WAu2Ni2 (space group C2/m) was studied in r2SCAN, where its E_form equals 0.19 eV per atom. chalcopyrite copper gallium ditelluride was studied in r2SCAN+SOC, where its E_form equals -0.34 eV per atom. Experiment gives CuGaTe2 (I-42d) a formation enthalpy of -168.2 kJ/mol, or -0.4358 eV/atom. Within PBE0, disodium ditungstate (Na2W2O7) (space group Cmce, no. 64) is found to have an E_form of -2.17 eV per atom. In the lab, Na2W2O7 (Cmce) shows a formation enthalpy of -2.262 eV/atom. Within r2SCAN+rVV10, CeAu2Br6 (space group C2/c) is found to have an E_form of -0.96 eV per atom. ordered Hf1.5Zr0.5CN (space group P-6m2, no. 187) was studied in vdW-DF-cx, where its E_form equals -1.41 eV per atom. CaCo2Ge2 (space group I4/mmm, no. 139) was studied in r2SCAN, where its E_form equals -0.40 eV per atom. Within r2SCAN, CaAl2HfO6 (space group Pbca, no. 61) is found to have an E_form of -3.47 eV per atom. C26H10N4Te4 (space group P-1, no. 2) was studied in HSE06+D3(BJ) (remark: doubtful: it includes the strain energy of another functional's geometry), where its E_form equals 0.31 eV per atom. Within r2SCAN, 2H-copper scandium oxide (space group P6_3/mmc, no. 194) is found to have an E_form of -2.59 eV per atom. Mn(OH)Cl (space group Pnma, no. 62) was studied in r2SCAN+U+rVV10, where its E_form equals -1.58 eV per atom. Within r2SCAN+D4, Ru2TiGe (space group Fm-3m, no. 225) is found to have an E_form of -0.78 eV per atom. InScSe2 (space group P4/mmm, no. 123) was studied in optPBE-vdW, where its E_form equals -0.97 eV per atom. Within SevenNet-l3i5 (machine-learned potential), LaYSi2O7 (space group C2/c, no. 15) (C2 ordered phase, 33% dissimilar pairs) is found to have an E_form of -3.19 eV per atom. Sr3YScAs4 (space group P4/nmm, no. 129) was studied in r2SCAN, where its E_form equals -1.19 eV per atom. Within r2SCAN, CaPtZn (space group P-62m, no. 189) is found to have an E_form of -0.82 eV per atom. PtIrTeSe3 (space group P2/m, no. 10) was studied in r2SCAN, where its E_form equals -0.39 eV per atom. NiPt2Sn6 (space group P-3m1, no. 164) was studied in r2SCAN, where its E_form equals -0.33 eV per atom. Within TM, Sr3In2O6 (space group I4/mmm) is found to have an E_form of -2.31 eV per atom. Within MACE-MPA-0 (machine-learned potential), CaAl2B2O7 (space group R32, no. 155) is found to have an E_form of -3.02 eV per atom. Within r2SCAN, Fe10Si (space group C2/m, no. 12) is found to have an E_form of -0.10 eV per atom. Within PET-OMAD-S (machine-learned potential), ScHfBi (space group I4/mmm, no. 139) is found to have an E_form of -0.47 eV per atom. NaCu3TiS4 (space group P-43m, no. 215) was studied in r2SCAN, where its E_form equals -0.94 eV per atom. Y2Ni4Ge3Sb (space group P-4m2, no. 115) was studied in r2SCAN, where its E_form equals -0.65 eV per atom. Within r2SCAN+rVV10, Ge3AsO4F3 (space group R3, no. 146) is found to have an E_form of -1.68 eV per atom. C15 Laves phase BaPt2 was studied in r2SCAN, where its E_form equals -0.86 eV per atom. C6H8AgN3O2 (space group P2_1, no. 4) was studied in r2SCAN+rVV10, where its E_form equals -0.27 eV per atom. Within r2SCAN, KSrTbWO6 (space group F-43m, no. 216) is found to have an E_form of -2.95 eV per atom. CoPdTeO6 (space group P-31c, no. 163) was studied in r2SCAN+U, where its E_form equals -1.02 eV per atom. Ca5In2Pb13 (space group P4/m, no. 83) was studied in r2SCAN, where its E_form equals -0.40 eV per atom. RbSnAlF6 (space group P1, no. 1) was studied in SG4 (remark: doubtful: it includes the strain energy of another functional's geometry), where its E_form equals -2.90 eV per atom. Within r2SCAN+rVV10, HgN2Br2 (space group C2/m, no. 12) is found to have an E_form of -0.33 eV per atom. titanium(IV) selenide (TiSe2) (space group P4_2/mnm, no. 136) was studied in PBEsol, where its E_form equals -1.01 eV per atom.